Within RPBE, the (112) surface of Mn2Fe4Ga2H (P4/mmm) (remark: on (112), next to Mn, at a higher saddle than the lowest, with the bond at 1.31 Å) is found to have a CO2 dissociation TS energy (RPBE) of 0.36 eV.